Simulation summary

vacancy-ordered double perovskite cesium hexabromoplatinate(IV)
functional: r²SCAN+rVV10
mean phonon frequency ⟨ω⟩ for Cs atoms: 59 cm^-1
mean phonon frequency ⟨ω⟩ for Pt atoms: 148 cm^-1
mean phonon frequency ⟨ω⟩ for Br atoms: 114 cm^-1